Calculated properties

crystal & symmetry & functional & result \\
\hline
Ti$_{2}$WNi & No. 123 & r2SCAN & unit cell volume 58.78 Å³; number of atoms in the cell 4 \\
SnOSe & No. 8 & MACE-MPA-0 (machine-learned potential) & unit cell volume (24 atoms) 501.3 Å³ \\
Li$_{3}$AsF$_{6}$ & No. 12 & r2SCAN & unit cell volume 459.2 Å³; number of formula units Z 4 \\
CsCl-type RuAl & - & r2SCAN+rVV10 & unit cell volume (Z = 1) 26.39 Å³ \\
Ni3Pb2S2 & R-3m & PBE & unit cell volume (hexagonal axes) 386.8 Å³; number of formula units Z 3 \\
LiCuGa$_{2}$S$_{4}$ & No. 42 & PBEsol & unit cell volume (32 atoms) 600.4 Å³ \\
rutile IrO$_{2}$ & - & PBE & unit cell volume (6 atoms) 65.01 Å³ \\
Mg$_{4}$PtRh & No. 65 & SCAN & unit cell volume (Z = 2) 203.9 Å³; volume per atom 16.99 Å³ \\
pseudocubic Si3P4 & P-43m & r2SCAN & unit cell volume 130.8 Å³; number of formula units Z 1 \\
BiSbTe$_{2}$ & No. 156 & PBE+D3(BJ) & unit cell volume 388.2 Å³; number of formula units Z 3 \\
Pt$_{3}$In & No. 65 & HSE06 & unit cell volume 129.7 Å³; number of atoms in the cell 8 \\
L21 Cu$_{2}$NiSn & - & revPBE+D3 & unit cell volume 209.9 Å³; number of formula units Z 4 \\